Calculated properties

[DFT-r2SCAN] Y2Ni4GeP3 (space group P4mm): average Bader volume per Y atom = 14.1 Å³, average Bader volume per Ni atom = 12.0 Å³, average Bader volume per Ge atom = 17.1 Å³, average Bader volume per P atom = 16.8 Å³
[DFT-r2SCAN] Sr₂Pd₃PtIn₄ intermetallic (space group P-4m2, no. 115): average Bader volume per Sr atom = 19.9 Å³, average Bader volume per Pd atom = 25.9 Å³, average Bader volume per Pt atom = 27.5 Å³, average Bader volume per In atom = 22.5 Å³